Computed values

[PBEsol] TaNb2MoP4 in #156: frequency of the lowest Γ-point optical mode (negative values denote imaginary frequencies) = 116.9 1/cm, phonon resistivity ρph perpendicular to c at T = 300 K = 26.67 μΩ-cm, phonon-limited resistivity along the c axis at 300 K = 24.97 μΩ-cm, e-ph coupling constant = 0.210, electron mean free path at 300 K = 10.56 nm
[HSE06] GeS1−xSex (x = 0.104) in #62, randomly substituted solid solution: calculated band-gap energy = 1.65 eV
[r2SCAN] Ca2LaAg2 in #127: magnitude of CQ(La) = 15.5 MHz, highest-frequency La NQR line = 3.33 MHz, Ag-site Vzz = 5.36 ×10²¹ V/m², asymmetry parameter η of the Ag EFG tensor = 0.92
[HSE06] Pb2SrCaSe4 in #10: calculated band-gap energy = 2.05 eV
[r2SCAN+rVV10 shifted to the HSE06 gap] IrSI in Pmmn: direct absorption edge (α = 10 μm⁻¹) = 1.60 eV, ideal solar cell efficiency for a 0.5 μm thick absorber with direct absorption only = 28.1 %
[r2SCAN] Ti2Nb8Rh in C2/m: Bader volume averaged over Ti sites = 11.9 Å^3, Bader volume averaged over Nb sites = 18.1 Å^3, Bader volume averaged over Rh sites = 21.9 Å^3
[PBEsol] monoclinic wolframite-type CuWO4 (remark: not the ground state): frequency of the lowest Γ-point optical mode (negative values denote imaginary frequencies) = 101.1 1/cm
[r2SCAN] Cu10In7 in #12: 3d-projected local density of states at the Fermi level per eV per copper atom = 0.065, 5s-projected local density of states at the Fermi level per eV per indium atom = 0.068, 5p-projected local density of states at the Fermi level per eV per indium atom = 0.28